Simulation summary

monoclinic Pb2VO2(SeO3)2Cl (P21, monoclinic) by rev-vdW-DF2 -> unit-cell volume (Z = 2) 441.8 Å³
orthorhombic KLi2Bi intermetallic (Pmmn, orthorhombic) by r2SCAN meta-GGA -> unit-cell volume 233.0 Å³, number of formula units Z 2